Calculated properties

We ran r2SCAN meta-GGA on orthorhombic CaErO4B in Pnma and found that its E_form is -3.42 eV/atom.
When tetragonal CuAgBaSb2 in P4/nmm is calculated with PET-MAD-S 1.6 (machine-learned potential), the E_form is -0.59 eV/atom.
When C18H14BrN3O2S in P-1 is calculated with r2SCAN+rVV10, the E_form is -0.05 eV/atom.
We ran r2SCAN meta-GGA on orthorhombic Y3CaSe4 in Cmmm and found that its E_form is -2.08 eV/atom.
We ran PET-MAD-S 1.6 (machine-learned potential) on rhombohedral InZnPdBa in R3m and found that its E_form is -0.54 eV/atom.
When Heusler InNi2Mg is calculated with revTPSS, the E_form is -0.18 eV/atom.
When ullmannite-type PdSbTe is calculated with r2SCAN+rVV10, the E_form is -0.38 eV/atom.
When monoclinic VNbC in P21/m is calculated with DFT-LDA, the E_form is -0.47 eV/atom.
We ran r2SCAN meta-GGA on YSnS in P4/nmm and found that its E_form is -1.48 eV/atom.
When YRh2Pd3 in Cmmm is calculated with r2SCAN meta-GGA, the E_form is -0.42 eV/atom.
We ran HSE06 hybrid DFT on rhombohedral InCsS2 in R-3m and found that its E_form is -0.93 eV/atom.
We ran HSE06 hybrid DFT on KAsS2 in P-3m1 and found that its E_form is -0.49 eV/atom.
When Ca2PbVCl8 in P2/m is calculated with r2SCAN+U+rVV10, the E_form is -2.07 eV/atom.
When cubic CuMoTiHf in F-43m is calculated with r2SCAN+rVV10, the E_form is -0.09 eV/atom.
When monoclinic AlCuSi2N4 in Pc is calculated with r2SCAN+rVV10, the E_form is -1.13 eV/atom.
When rhombohedral GaRuO3 in R-3 is calculated with r2SCAN meta-GGA (remark: doubtful: it includes the strain energy of another functional's geometry), the E_form is -1.46 eV/atom.
We ran r2SCAN+rVV10 on rhombohedral Sc4MgYSe8 in R3m and found that its E_form is -1.86 eV/atom.
When monoclinic ordered Zn0.5Cd0.5Se2 in P21/c is calculated with DFT (PBEsol), the E_form is -0.32 eV/atom.
We ran r2SCAN+rVV10 on LuSbS3 in Pnma and found that its E_form is -1.31 eV/atom.
We ran r2SCAN meta-GGA on La4Sb3S in R-3m and found that its E_form is -1.73 eV/atom.
When triclinic C10H16O4 in P-1 is calculated with r2SCAN+rVV10, the E_form is -0.36 eV/atom.
When FeNi2Pd6 in Fmmm is calculated with r2SCAN meta-GGA, the E_form is -0.10 eV/atom.
We ran LAK on cubic PdNi3Ru4P4 in P-43m (remark: doubtful: it includes the strain energy of another functional's geometry) and found that its E_form is -0.52 eV/atom.
When orthorhombic Ga4CaO7 in Pmn21 is calculated with r2SCAN meta-GGA, the E_form is -2.20 eV/atom.
When double antiperovskite Li6OSI2 is calculated with SCAN+rVV10, the E_form is -1.66 eV/atom.
We ran r2SCAN meta-GGA on monoclinic Au2Cu2Pd3 in C2/m and found that its E_form is -0.11 eV/atom.
When trigonal Cd2MgBi2Br12 in P-31m is calculated with r2SCAN meta-GGA, the E_form is -1.06 eV/atom.
We ran r2SCAN meta-GGA on Ba2LaNbO6 in P21/c and found that its E_form is -3.30 eV/atom.
We ran r2SCAN meta-GGA on Au4Zn2In in R-3m and found that its E_form is -0.15 eV/atom.
When rhombohedral Pu3ScK4Te8 in R-3m is calculated with r2SCAN+rVV10, the E_form is -1.46 eV/atom.
When tetragonal HgNiPt4 in P4/mmm is calculated with MACE-MPA-0 (machine-learned potential), the E_form is 0.01 eV/atom.
We ran r2SCAN meta-GGA on thiospinel CuTi2S4 in Fd-3m and found that its E_form is -1.36 eV/atom.